Task: estimate the r2SCAN result for V3GeH (space group P42/mmc).
Answer: shear modulus 115 GPa and Young's modulus 289 GPa

Q: What does HSE06 give for the point defect Al_Ge in GeSe2 (space group Fdd2) (8a site at (0, 0, 0)) (remark: further charges may be stable)?
A: The transition level above valence band (0/-1) is 0.54 eV and the transition level below conduction band (0/-1) is 1.94 eV.

Task: estimate the r2SCAN result for Mg2Ni3Ga2 (space group R-3m).
Answer: width of hyperbolic range 0.00 eV and mean interband ε2 from 800 to 2500 nm 34

Task: estimate the r2SCAN result for CaMg2Zn2Ga2 (space group R-3m).
Answer: field gradient Vzz (Ga) 2.37 ×10²¹ V/m², field gradient's asymmetry (Ga) 0.00, quadrupole coupling size (Ga) 9.80 MHz and highest NQR line (Ga) 4.90 MHz

Q: What does r2SCAN give for Ca2PdIn6 (space group P-3m1)?
A: The plasma frequency is 5.19 eV, the rms Fermi velocity is 7.67 ×10⁵ m/s, the resistivity times mean free path is 14.5 ×10⁻¹⁶ Ω m², the lowest plasma frequency is 4.93 eV, the highest plasma frequency is 5.31 eV and the resistivity times mean free path along best axis is 14.0 ×10⁻¹⁶ Ω m².

Task: estimate the r2SCAN+rVV10 result for CuMn5Te8 (space group F-43m).
Answer: largest atomic moment 4.21 μB, magnetisation 0.62 T, size of the spin polarisation at Fermi level 100 % and lead of parallel spins over the best other order 12.7 meV per magnetic atom

Q: What does r2SCAN+U give for Sr2Mn2O5 (space group Pbam)?
A: The rms displacement at 298 K (O, a) is 0.088 Å, the rms displacement at 298 K (O, b) is 0.088 Å and the rms displacement at 298 K (O, c) is 0.076 Å.

Q: What does PBEsol give for Ni2GaSiGe2 (space group P1)?
A: The calculated band gap is 0.00 eV.

Task: estimate the DD-RSH-CAM result for the point defect C_O in Bi2O2(SO4) (space group C2/c) (8f site at (0.09, 0.36, 0.78)) (remark: further charges may be stable).
Answer: transition level above valence band (+4/-2) 2.97 eV and transition level below conduction band (+4/-2) 1.83 eV

Task: estimate the r2SCAN result for Fe6AlGe (space group P4/mmm).
Answer: density 7.44 g/cm³, energy above competing phases 5 meV/atom, cohesive energy 4.56 eV/atom and states at Fermi level 0.43 per eV per atom

Q: What does HSE06 give for CaPdIO6 (space group P-31c)?
A: The calculated least direct gap is 2.18 eV.

Q: What does r2SCAN give for a sheet of SnAt2?
A: The electron affinity is 3.71 eV.

Task: estimate the r2SCAN shifted to the HSE06 gap result for BaLa2PdO5 (space group P4/mbm).
Answer: refractive index at long wavelengths 2.16, electronic permittivity 4.66, refractive index at 589 nm 2.22, birefringence at long wavelengths 0.046, birefringence at 589 nm 0.056 and Abbe number 28

Task: estimate the r2SCAN result for PaPt2In (space group P21/m).
Answer: bulk modulus 117 GPa

Q: What does r2SCAN+SOC give for SrCuAs (space group P63/mmc) (remark: The undoped crystal's own electrons and holes change the coefficient by 10 μV/K or more up to 10¹⁹ per cm³ at 300 K, up to 10¹⁹ at 600 K and up to 10²⁰ at 900 K, and the second set's often at heavier doping and lower temperature too. Those values hang on the gap, and on giving electrons and holes the same relaxation time. r2SCAN usually makes a gap too narrow. HSE06 gives these bands a gap of 0.49 eV)?
A: The undoped conductivity over relaxation time (a, 300 K) is 0.82 ×10¹⁸ per Ω m s, the undoped conductivity over relaxation time (a, 600 K) is 4.3 ×10¹⁸ per Ω m s, the undoped conductivity over relaxation time (a, 900 K) is 10 ×10¹⁸ per Ω m s, the undoped conductivity over relaxation time (c, 300 K) is 0.15 ×10¹⁸ per Ω m s, the undoped conductivity over relaxation time (c, 600 K) is 0.85 ×10¹⁸ per Ω m s and the undoped conductivity over relaxation time (c, 900 K) is 2.0 ×10¹⁸ per Ω m s.

Task: estimate the PET-OMat-S (machine-learned potential) result for Ti substituting for Ga in Heusler Co2MnGa (space group Fm-3m) (1 in 8).
Answer: substitution energy -0.14 eV

Q: What does r2SCAN+rVV10 give for Ti3Te2 (space group I4/mmm)?
A: The bulk modulus is 50 GPa.

Q: What does r2SCAN give for Cu2OSe (space group Cmcm)?
A: The daylight through a 10 nm film is 44 %, the width of hyperbolic range is 0.23 eV and the mean interband ε2 from 800 to 2500 nm is 30.

Q: What does RPBE give for orthorhombic K2SO4 (remark: the highest of several in any direction)?
A: The LO phonon at Γ is 1116 cm⁻¹.

Task: estimate the r2SCAN+rVV10 with HSE06 band edges result for a SnSe/PtSe2 van der Waals heterostructure.
Answer: electron barrier from the lower sheet into the upper 0.642 eV

Q: What does r2SCAN+U give for NaPb2NpBr8 (space group P2/m)?
A: The sizes of spin moments (with spin-orbit coupling, Np) is 3.65 μB and the net spin moment (with spin-orbit coupling) is 3.88 μB per formula unit.

Q: What does r2SCAN+U give for KMnPuBr6 (space group P-31c)?
A: The quadrupole coupling size (Mn) is 2.08 MHz, the highest NQR line (Mn) is 0.598 MHz, the field gradient Vzz (Br) is -11.7 ×10²¹ V/m², the field gradient's asymmetry (Br) is 0.36, the quadrupole coupling size (Br) is 87.2 MHz and the highest NQR line (Br) is 44.5 MHz.

Q: What does r2SCAN give for Cr2Al (space group I4/mmm)?
A: The states at the Fermi level per eV per atom of its element (Cr 3d) is 0.11 and the states at the Fermi level per eV per atom of its element (Al 3p) is 0.015.

Task: estimate the r2SCAN+SOC result for a (100) slab of SrAg3Ga (space group I4mm) (9.4 Å thick film).
Answer: work function 3.59 eV

Task: estimate the r2SCAN result for Sn8O5(PO4)2 (space group C2/m).
Answer: shear modulus 23.3 GPa, Young's modulus 55.1 GPa, Poisson ratio 0.18, density 5.39 g/cm³, hydrostatic bulk modulus 26.7 GPa and universal anisotropy index 0.96

Task: estimate the PBEsol+D3(BJ) result for bcc SF6 (space group Im-3m) (pressure: 4 GPa).
Answer: calculated band gap 5.78 eV

Q: What does r2SCAN shifted to the HSE06 gap give for CuMg30ZnO32 (space group P4/mmm)?
A: The refractive index at 589 nm (across c) is 1.67 and the refractive index at 589 nm (along c) is 1.70.

Q: What does r2SCAN give for a (11-20) slab of Sr3BiO6 (space group R-3) (top layer O, then Sr, O, Sr (out of SrO) and 2 O)?
A: The work function is 4.94 eV.

Q: What does r2SCAN+SOC give for electrons in the conduction band of VN (space group I41md) (remark: The undoped crystal's own electrons and holes change the coefficient by 10 μV/K or more up to 10¹⁹ per cm³ at 300 K, up to 10²⁰ at 600 K and up to 10²¹ at 900 K, and the second set's often at heavier doping and lower temperature too. Those values, of which some even have their sign reversed, hang on the gap, and on giving electrons and holes the same relaxation time. r2SCAN usually makes a gap too narrow. HSE06 gives these bands a gap of 0.34 eV)?
A: The Seebeck coefficient at 600 K (doping 1e+18 per cm³) is 43 μV/K, the Seebeck coefficient at 600 K (doping 1e+19 per cm³) is 23 μV/K, the Seebeck coefficient at 600 K (doping 1e+20 per cm³) is -163 μV/K and the Seebeck coefficient at 600 K (doping 1e+21 per cm³) is -169 μV/K.

Q: What does HSE06 give for Ti4PtLi (space group P4/mmm) (remark: doubtful: it relaxed to a cell whose proportions differ from the given one's by over 8%; without LO-TO splitting)?
A: The highest zone-center phonon is 390 cm⁻¹.

Task: estimate the HSE06 result for the neutral point defect v_O (site 2 of 3) in La6NO5 (space group C2/m) (supercell of 36 atoms).
Answer: density of states within about 0.4 eV of the Fermi level 0.355 states/eV per atom

Task: estimate the HSE06 result for LiCdSeH (space group R-3m).
Answer: formation energy -0.52 eV per atom